* TiRh2Cu (space group P4/mmm): a learned potential, quasi-harmonic to first order, on a structure that the potential relaxed and DFT didn't average linear thermal expansion coefficient at 300 K (machine-learning potential) 9.5 10⁻⁶/K, mean αL (ML potential, 300–1000 K) 10.0 10⁻⁶/K, thermodynamic Grüneisen parameter at 300 K computed with a machine-learned interatomic potential 2.09, thermal pressure coefficient at 300 K from a machine-learning potential 6.05 MPa/K, MLIP-predicted coefficient of thermal expansion αa at 300 K 14.0 10⁻⁶/K, αb (300 K, MLIP) 14.0 10⁻⁶/K